orthorhombic BaO7SrTa2 (space group Immm), at 300 K | r²SCAN | a-axis lattice thermal conductivity 6.0 W/m·K | κph ∥ b 4.9 W/m·K | c-axis lattice thermal conductivity 1.9 W/m·K